DFT results

Q: What does r²SCAN+rVV10 with HSE06 band edges give for a selenium antisite on the molybdenum site in MoSe4W in P-6m2 (remark: further charges may be stable)?
A: The number of unpaired electrons per defect of charge 0 is 0.00, the number of unpaired electrons per defect of charge -1 is 1 and the number of unpaired electrons per defect of charge -2 is 0.00.